{"formula": "Ti4PtIn", "sg": "C2/m", "xc": "r²SCAN", "In 5p orbital occupancy per atom": 2.7, "band center ε_5p − E_F of occupied In states [eV]": -2.82}
{"formula": "PdTeSe(010) slab", "sg": "P21/m", "case": "9.8 Å film", "xc": "HSE", "work function φ [eV]": 4.78}